[HSE06] gallium arsenide, O_As–Te_As center: net spin moment (charge +2) = 0 μB
[HSE06] monoclinic HfO2 (space group P21/c), N on O's site next to Sr on Hf's site (remark: N_O–Sr_Hf(0) has rearranged away from the named sites; the host may rearrange around N_O–Sr_Hf(0)): net spin moment (charge 0) = 1 μB